| Compound | Space group | Case | Functional | Remark | Result |
|---|---|---|---|---|---|
| a-(Al2O3)0.76(Y2O3)0.24 | - | - | r2SCAN+rVV10 | a learned potential made the glass | density 3.789 g/cm³; Young's modulus 137.946 GPa; mean coordination of the cations 5.033; mean bond length 1.966 Å; formation energy -3.384 eV/atom |
| Fr5RbH6 | C2/m | - | r2SCAN+rVV10 | - | hole mass (at 3° from a) 0.66 m_e; hole mass (at 3° from the normal to the ab plane) 0.70 m_e; hole mass (along b) 0.72 m_e |
| Cd6S2SeTe3 | P3m1 | - | PET-OMat-S (machine-learned potential) | without LO-TO splitting | top optical phonon 264 cm⁻¹ |
| NaBa3Ti5Ta3O21 | Cmc21 | - | TASK | - | calculated excess of the least direct gap over the band gap in TASK 0.00 eV |
| pyrochlore yttrium dititanate | Fd-3m | - | GGA-PBEsol | - | calculated band gap 2.86 eV |
| Ca10(CO3)(PO4)6 | P1 | - | r²SCAN | - | electrons per atom (filled shells, C 2p) 1.4; band centre from the valence band top (filled shells, C 2p) -5.95 eV; electrons per atom (filled shells, P 3p) 1.0; band centre from the valence band top (filled shells, P 3p) -4.88 eV; electrons per atom (filled shells, O 2p) 5.1; band centre from the valence band top (filled shells, O 2p) -2.58 eV |
| β-lutetium pyrosilicate | - | substitutional Zr impurity at the Lu site | r2SCAN with HSE06 band edges | - | transition level above valence band (+1/0) 5.25 eV; transition level below conduction band (+1/0) 1.29 eV |
| Sc3Te2S2 | P-1 | substitutional Se impurity at the S site, 1 in 10 | GGA-PBEsol | - | density of states within about 0.4 eV of the Fermi level 0.324 states/eV per atom |
| CsAgUSe3 | Cmcm | - | HSE | - | calculated least direct gap 2.04 eV |
| InAl2GaP3Sb | Imm2 | - | GGA-PBEsol | - | volume 23.6 Å³ per atom |
| K2Li4UO6 | P-3m1 | - | r²SCAN | - | energy above hull 155 meV/atom; cohesive energy 4.66 eV/atom; density 4.14 g/cm³; formation energy with spin-orbit coupling -2.331 eV/atom |
| SrAuGa | Imm2 | - | r²SCAN | - | net moment 0.00 μB per atom |
| Sc2AlGeC | P4/mmm | - | r²SCAN | - | nearest neighbours (Al–C) 1.96 Å; nearest neighbours (Sc–C) 2.26 Å; nearest neighbours (Sc–Ge) 2.99 Å |
| HfNbGa6 | P4/mmm | - | r²SCAN | - | energy of formation -0.38 eV per atom |
| RbSmHgTe3 | Cmcm | - | r2SCAN+rVV10 | - | distance to the next valence band 0.09 eV |
| SrMgB2O5 | P21/c | - | r²SCAN | - | energy of formation -2.95 eV per atom |
| Pt3Si(10-1) deposited on MgAl2O4(110) | - | - | r2SCAN+rVV10 with HSE06 band edges | this method failed a lab check: a barrier's change between two metals on one substrate | electron barrier 3.66 eV; hole barrier 3.61 eV |
| Sr5Ag | P4/mmm | - | r²SCAN | - | cohesive energy 2.04 eV/atom; density 3.24 g/cm³ |
| In2CrF5 | P-1 | - | r2SCAN+U | - | shear modulus 8.5 GPa; Young's modulus 20.9 GPa; Poisson ratio 0.23; density 4.73 g/cm³; hydrostatic bulk modulus 4.2 GPa; universal anisotropy index 16 |
| NaCeCu2Cl8 | P-1 | - | r2SCAN+U | - | electrons per atom (filled shells, Ce 5d) 1.9; electrons per atom (filled shells, Ce 4f) 0.9; band centre from the valence band top (filled shells, Ce 4f) -1.79 eV; electrons per atom (filled shells, Cu 3d) 9.5; band centre from the valence band top (filled shells, Cu 3d) -1.55 eV; electrons per atom (filled shells, Cl 3p) 5.4 |
| Zr2(BO4)(PO4) | I-4m2 | - | r²SCAN | - | net moment 0.00 μB per atom |
| Zr3Ni | Cmcm | - | r²SCAN | - | resistivity times mean free path along worst axis 22.4 ×10⁻¹⁶ Ω m² |
| SrAg3Au9 | C2/m | - | r²SCAN | - | permittivity at 633 nm (ε1) -13; permittivity at 633 nm (ε2) 9.2 |
| Al2PuAmO6 | I-42m | - | r2SCAN+U | - | calculated band gap with spin-orbit coupling 0.00 eV |